K₃Au intermetallic in Cmce / r²SCAN+rVV10 / cell volume V (Z = 8) 1517 Å³ / volume per atom 47.40 Å³
orthorhombic manganese monophosphide in Pnma / PET-OMat-S (machine-learned potential) / volume of the conventional unit cell (Z = 4) 96.67 Å³
CGe₆Si₃ in R3m / PBEsol / cell volume (hexagonal axes, 30 atoms) 591.6 Å³ / volume per atom 19.72 Å³
La4InSbS9 in P41212 / r²SCANh / cell volume V (Z = 8) 3044 Å³
Rb3Cd2SbO6 in C2/m / r²SCAN / volume of the conventional unit cell 377.8 Å³ / number of formula units Z 2 / volume per atom 15.74 Å³
Sb₄SiTe₇ in P-3m1 / rev-vdW-DF2 / unit cell volume (12 atoms) 374.5 Å³ / volume per atom 31.21 Å³
barium indium protactinium bromide BaIn₂PaBr₈ in P2/m / r²SCAN+rVV10 / unit cell volume (12 atoms) 440.4 Å³ / volume per atom 36.70 Å³
C₄SiTaV₂ in P3m1 / PBEsol / unit cell volume (8 atoms) 92.73 Å³
MgCd2Zn3O6 in C2 / MACE-MPA-0 (machine-learned potential) / conventional cell volume 330.2 Å³ / number of formula units Z 2
GdGeRe₄Si in P2/m / r²SCAN / unit cell volume (14 atoms) 229.0 Å³
ordered Hf₀.₅Zr₀.₅O₂ in Pmmn / LDA / volume of the unit cell 128.0 Å³ / number of atoms in the cell 12
Pt₅Au intermetallic in P4/mmm / EAM (force field) / unit-cell volume (Z = 1) 96.22 Å³
magnetoplumbite (lead hexaferrite) / PBE+D3 (remark: D3 may have made this false) / volume of the unit cell (64 atoms) 673.3 Å³
ditellurium chloride in C2/m / r²SCAN+rVV10 / cell volume V 389.4 Å³ / number of atoms in the cell 12
actinium silver silicide AcAgSi in I4₁md / r²SCAN / volume of the conventional unit cell (12 atoms) 308.2 Å³
Ti2NbAl9 in Fmmm / HSE06 / cell volume 753.1 Å³ / number of atoms in the cell 48